DFT-r2SCAN run on AlMnHf2 (No. 123) (remark: metallic, and in good metals electrons carry most of the heat) finished: ratio of bulk modulus to shear modulus = 1.89, longitudinal sound velocity vL = 4.80 km/s, vt = 2.67 km/s, mean sound speed = 2.98 km/s, Debye temperature (ΘD) = 344 K, minimum lattice thermal conductivity = 0.85 W/m·K
DFT (LDA) run on Ga2NP (No. 160), -1.5% biaxial strain in the (0001) plane finished: total energy per atom referenced to zero strain = 5.269 meV atom⁻¹, average in-plane stress (tensile positive) = -3.799 GPa
DFT-r2SCAN run on CrZrV2O6 (Ibca) finished: modulus of rigidity (G) = 82 GPa, Young's modulus E = 215 GPa
r2SCAN+rVV10 run on C8H6BrCl3O (No. 2) finished: elastic modulus c45 = -1.0 GPa, elastic modulus c46 = -1.1 GPa, elastic modulus c56 = 1.4 GPa
DFT-r2SCAN run on BaSr3In (P21/c) finished: average Bader volume of Ba = 40.9 Å^3, average Bader volume of Sr = 44.8 Å^3, average Bader volume of In = 72.5 Å^3
DFT-r2SCAN run on SrMnRhP2 (I-4m2) finished: theoretical band gap Eg = 0.00 eV
DFT-HSE06 run on (110) NiSiO3 surface (No. 15), O termination above Ni and O, from the bulk band edges finished: surface electron affinity χ = 3.48 eV
DFT-r2SCAN run on LaBO3 (Cmcm), temperature: 300 finished: Λ50 at 300 K (phonon BTE, r2SCAN) = 1.4 nm